Formula	Space group	Functional	Result
Ta₄HfC₄	I4/m, no. 87	r2SCAN	volume 12.5 Å³/atom
Zr₆LuSc	P6̄m2, no. 187	r2SCAN	formation energy -0.01 eV/atom
H4SnNBr3	R3	PBEsol	mean electron effective mass 0.39 m_e
Zr₂CBi₂	R3̄m, no. 166	r²SCAN+rVV10	interband ε2 (0.5 eV) 22; interband ε2 (0.75 eV) 19; interband ε2 (1 eV) 21; interband ε2 (1.25 eV) 16; interband ε2 (1.5 eV) 24; interband ε2 (2 eV) 20